{"compound": "LaNiO3", "space_group": "C2/c", "system": "(010) surface, 8.2 Å film", "method": "PBEsol+DMFT", "Sommerfeld coefficient γ [mJ/(mol K²)]": 14.270}
{"compound": "Sr2MgRh4As3", "space_group": "P-4m2", "method": "r2SCAN", "energy above the ground-state hull [meV atom⁻¹]": 41, "cohesive energy [eV atom⁻¹]": 4.38, "N(E_F) [per eV per atom]": 0.59, "Sommerfeld parameter γ from the bare DOS at E_F [mJ/(mol K²)]": 13.8, "crystal density [g/cm3]": 7.41}
{"compound": "Ti₈IrSn₂", "space_group": "Immm, No. 71", "method": "r2SCAN", "energy above the ground-state hull [meV atom⁻¹]": 95, "cohesive energy [eV atom⁻¹]": 5.02, "N(E_F) [per eV per atom]": 0.82, "Sommerfeld parameter γ from the bare DOS at E_F [mJ/(mol K²)]": 21.3, "crystal density [g/cm3]": 6.88, "E_form (SOC) [eV atom⁻¹]": -0.370}
{"compound": "beryllium nitride (Be₃N₂)", "space_group": "R-3c, No. 167", "experiment": "Be3N2 (Ia-3): standard entropy = 34.1 J/(mol K) (298 K)", "method": "r2SCAN, harmonic", "ratio of the frequencies just above and just below the lowest phonon gap in r2SCAN (1 for a gapless spectrum)": 1, "zero-point energy E_ZP from r2SCAN phonons [meV atom⁻¹]": 108.4, "vib. entropy (298 K, r2SCAN) [J/(mol K)]": 39.5}
{"compound": "Sc₄Pd₂Zn", "space_group": "R-3m, No. 166", "method": "r2SCAN", "energy above the ground-state hull [meV atom⁻¹]": 83, "cohesive energy [eV atom⁻¹]": 4.26, "N(E_F) [per eV per atom]": 0.61, "Sommerfeld parameter γ from the bare DOS at E_F [mJ/(mol K²)]": 10.08, "crystal density [g/cm3]": 5.47}
{"compound": "C5A3 (pentacalcium trialuminate) (Ca5Al6O14)", "method": "r2SCAN, harmonic, at constant volume", "isochoric heat capacity at 298 K from r2SCAN harmonic lattice dynamics [J/(mol K)]": 440}
{"compound": "Rb₂ZrAs₂S₆", "space_group": "P-3, No. 147", "method": "r2SCAN+rVV10", "C_v(50 K) [J/(mol K)]": 97, "C_v(100 K) [J/(mol K)]": 168, "C_v(200 K) [J/(mol K)]": 232, "C_v(298 K) [J/(mol K)]": 253, "C_v(600 K) [J/(mol K)]": 268, "C_v(1000 K) [J/(mol K)]": 273}
{"compound": "Rb2Mn2USe6", "space_group": "C2/m", "method": "r2SCAN+rVV10", "energy above the ground-state hull [meV atom⁻¹]": 42, "cohesive energy [eV atom⁻¹]": 4.01, "N(E_F) [per eV per atom]": 0.21, "Sommerfeld parameter γ from the bare DOS at E_F [mJ/(mol K²)]": 5.5, "crystal density [g/cm3]": 5.19, "E_form (SOC) [eV atom⁻¹]": -1.196}
{"compound": "CrPt₂Zn", "space_group": "I4/mmm, No. 139", "method": "r2SCAN", "energy above the ground-state hull [meV atom⁻¹]": 32, "cohesive energy [eV atom⁻¹]": 4.60, "N(E_F) [per eV per atom]": 0.54, "Sommerfeld parameter γ from the bare DOS at E_F [mJ/(mol K²)]": 5.08, "crystal density [g/cm3]": 14.7, "E_form (SOC) [eV atom⁻¹]": -0.501}
{"compound": "Ca₂La₂O₅", "space_group": "P-3, No. 147", "method": "PET-MAD, harmonic, on a structure that the potential relaxed and DFT didn't", "upper-to-lower edge frequency ratio of the lowest phonon band gap (machine-learning potential, 1 if no gap)": 1, "zero-point energy from a machine-learned potential [meV atom⁻¹]": 48.9, "S_vib (298 K, MLIP) [J/(mol K)]": 219.6}
{"compound": "HgSe", "space_group": "Pmmn", "experiment": "HgSe (F-43m): cohesive energy = 344 kJ/mol, or 1.78 eV per atom (heats of formation), formation enthalpy = -43.3 kJ/mol; HgSe (tiemannite, F-43m): density = 8.239 g/cm³ (X-ray)", "method": "r2SCAN+rVV10", "energy above the ground-state hull [meV atom⁻¹]": 77, "cohesive energy [eV atom⁻¹]": 1.90, "N(E_F) [per eV per atom]": 0.001, "Sommerfeld parameter γ from the bare DOS at E_F [mJ/(mol K²)]": 0.008, "crystal density [g/cm3]": 8.33, "E_form (SOC) [eV atom⁻¹]": -0.188}
{"compound": "TlAg₂PbF₈", "space_group": "P2/m, No. 10", "method": "r2SCAN", "energy above the ground-state hull [meV atom⁻¹]": 33, "cohesive energy [eV atom⁻¹]": 3.30, "N(E_F) [per eV per atom]": 0.28, "Sommerfeld parameter γ from the bare DOS at E_F [mJ/(mol K²)]": 7.9, "crystal density [g/cm3]": 7.35, "E_form (SOC) [eV atom⁻¹]": -1.787}
{"compound": "CuVO₄", "space_group": "Imma, No. 74", "method": "r2SCAN+rVV10", "vibrational entropy at 50 K [J/(mol K)]": 5.4, "vibrational entropy at 100 K [J/(mol K)]": 23.4, "vibrational entropy at 200 K [J/(mol K)]": 66.0, "vibrational entropy at 298 K [J/(mol K)]": 104.4, "vibrational entropy at 600 K [J/(mol K)]": 190.2, "vibrational entropy at 1000 K [J/(mol K)]": 262.2}
{"compound": "Sc₆PdAg₅", "space_group": "Cmmm, No. 65", "method": "r2SCAN", "energy above the ground-state hull [meV atom⁻¹]": 3, "cohesive energy [eV atom⁻¹]": 3.92, "N(E_F) [per eV per atom]": 0.69, "Sommerfeld parameter γ from the bare DOS at E_F [mJ/(mol K²)]": 19.4, "crystal density [g/cm3]": 6.48}
{"compound": "Pd₃PtSe₈", "space_group": "R-3m, No. 166", "method": "r2SCAN+rVV10", "energy above the ground-state hull [meV atom⁻¹]": 32, "cohesive energy [eV atom⁻¹]": 3.74, "N(E_F) [per eV per atom]": 0.17, "Sommerfeld parameter γ from the bare DOS at E_F [mJ/(mol K²)]": 4.8, "crystal density [g/cm3]": 7.17, "E_form (SOC) [eV atom⁻¹]": -0.319}
{"compound": "La₃Pd₄Zn₂", "space_group": "C2/m, No. 12", "method": "r2SCAN", "energy above the ground-state hull [meV atom⁻¹]": 29, "cohesive energy [eV atom⁻¹]": 4.21, "N(E_F) [per eV per atom]": 0.58, "Sommerfeld parameter γ from the bare DOS at E_F [mJ/(mol K²)]": 12.24, "crystal density [g/cm3]": 8.13}
{"compound": "PtIr₂Cu", "space_group": "P4/mmm, No. 123", "method": "PBEsol+DMFT", "Sommerfeld coefficient γ [mJ/(mol K²)]": 9.096}
{"compound": "Gd₂VO₄(AsO₄)", "space_group": "I-4m2, No. 119", "method": "r2SCAN", "vibrational entropy at 50 K [J/(mol K)]": 17, "vibrational entropy at 100 K [J/(mol K)]": 64, "vibrational entropy at 200 K [J/(mol K)]": 164, "vibrational entropy at 298 K [J/(mol K)]": 245, "vibrational entropy at 600 K [J/(mol K)]": 420, "vibrational entropy at 1000 K [J/(mol K)]": 564}
{"compound": "LaSc₂Cu₆", "space_group": "P6/mmm, No. 191", "method": "r2SCAN", "energy above the ground-state hull [meV atom⁻¹]": 90, "cohesive energy [eV atom⁻¹]": 4.07, "N(E_F) [per eV per atom]": 0.70, "Sommerfeld parameter γ from the bare DOS at E_F [mJ/(mol K²)]": 14.94, "crystal density [g/cm3]": 6.60}
{"compound": "La4Ru2Pd", "space_group": "Fdd2", "method": "r2SCAN", "energy above the ground-state hull [meV atom⁻¹]": 32, "cohesive energy [eV atom⁻¹]": 5.05, "N(E_F) [per eV per atom]": 0.61, "Sommerfeld parameter γ from the bare DOS at E_F [mJ/(mol K²)]": 10.01, "crystal density [g/cm3]": 7.73}
{"compound": "HoCd", "space_group": "Pm-3m", "method": "r2SCAN", "energy above the ground-state hull [meV atom⁻¹]": 0.0, "N(E_F) [per eV per atom]": 0.81, "Sommerfeld parameter γ from the bare DOS at E_F [mJ/(mol K²)]": 3.82, "crystal density [g/cm3]": 9.08}
{"compound": "Re₃TiS₄Te₄", "space_group": "R3m, No. 160", "method": "PBEsol+DMFT", "Sommerfeld coefficient γ [mJ/(mol K²)]": 16.46}
{"compound": "BaMg₂ZnGa", "space_group": "I4mm, No. 107", "method": "r2SCAN", "energy above the ground-state hull [meV atom⁻¹]": 17, "cohesive energy [eV atom⁻¹]": 2.22, "N(E_F) [per eV per atom]": 0.54, "Sommerfeld parameter γ from the bare DOS at E_F [mJ/(mol K²)]": 6.40, "crystal density [g/cm3]": 4.12}
{"compound": "Li₃MoBr₈", "space_group": "P2, No. 3", "method": "r2SCAN+U+rVV10", "energy above the ground-state hull [meV atom⁻¹]": 104, "N(E_F) [per eV per atom]": 0.41, "Sommerfeld parameter γ from the bare DOS at E_F [mJ/(mol K²)]": 11.6, "crystal density [g/cm3]": 4.09}